DFT results

compound, symmetry, system, functional, remark, result
SrCa3Hf4O12, "Pm, No. 6", V(Sr) center, r2SCAN with HSE06 band edges, further charges may be stable, PL band width W(300 K) for electron capture by the -1 state 0.69 eV
MgZnSe2, R3m, "N on Se's site, site 3a at 0 0 0.62", r2SCAN+rVV10 with HSE06 band edges, further charges may be stable, PL band width W(300 K) for electron capture by the 0 state 0.42 eV
CaSnF6, "Fm-3m, No. 225", V(F) center, r2SCAN with HSE06 band edges, -, emission bandwidth at 300 K for hole capture by a center of charge 0 0.91 eV
Sr3W2O9, "C2/c, No. 15", "F(O) center, at (0.12, 0.48, 0.91), Wyckoff 8f", r2SCAN with HSE06 band edges, further charges may be stable, emission bandwidth at 300 K for hole capture by a center of charge 0 0.70 eV